HfAuN (Pmmn)
functional: PET-OMat-S (machine-learned potential)
remark: doubtful
unit-cell volume (Z = 2): 98.65 Å³
volume per atom: 16.44 Å³

In6P3SbAs2 (C2/m, #12)
functional: DFT (PBEsol)
unit-cell volume: 533.8 Å³
number of formula units Z: 2

Ba12Hf6Zr5TiO36 (P-3m1)
functional: r2SCAN meta-GGA
unit-cell volume: 871.8 Å³
number of atoms in the cell: 60

SrSnN2 (Pna21)
functional: HSE06 hybrid DFT
unit-cell volume (16 atoms): 285.9 Å³

D019 Fe3Ge (P63/mmc)
functional: DFT (PBEsol)
unit-cell volume: 91.73 Å³
number of atoms in the cell: 8

NaSr4B3N6 (Im-3m, #229)
functional: DFT (PBEsol)
unit-cell volume: 419.4 Å³
number of formula units Z: 2
volume per atom: 14.98 Å³

Er3Ho9Mn2Bi4 (Pm, #6)
functional: DFT (PBE)
unit-cell volume: 504.4 Å³
number of atoms in the cell: 18
volume per atom: 28.02 Å³

Bi2OSe2 (Ibam, #72)
functional: r2SCAN+rVV10
unit-cell volume (20 atoms): 471.0 Å³